DFT results

crystal, symmetry, system, experiment, functional, remark, result
La₂STe₂, Cmc2₁, "Bi atom occupying a Te lattice site (10-fold site), on 1 of 12 sublattice sites", -, r²SCAN, -, cell spin magnetic moment 1 μ_B; maximum spin magnetic moment on a single atom 0.437 μ_B
Ba3(BO3)P, P63/mmc, B vacancy, -, r²SCAN with HSE06 band edges, further charges may be stable, "no-phonon line energy for electron trapping by the defect in charge state -2 1.25 eV; lattice reorganization energy λ (e⁻ capture, initial q = -2) 0.63 eV; average phonon energy for electron capture in charge state -2 37 meV; lower bound on the Huang–Rhys factor S for electron capture in charge state -2 16.8; classical NMP barrier (e⁻ capture, initial charge state -2) 0.15 eV; emission peak energy for radiative electron capture in charge state -2 0.62 eV"
NdAlGe, I4₁md, -, -, revTPSS, -, longitudinal sound speed cl 5.18 km s⁻¹; shear wave velocity 3.14 km s⁻¹; characteristic Debye temperature Θ 369 K
perovskite GdTiO₃, -, -, Curie temperature 33 K (GdFeO3 type), r²SCAN, -, Curie temperature (Tc) 172 K; MFA critical temperature Tc 249 K; Curie–Weiss θ -27 K; magnon bandwidth 289 meV; spin-wave stiffness 60 meV Å²; exchange stiffness A 2.4 pJ/m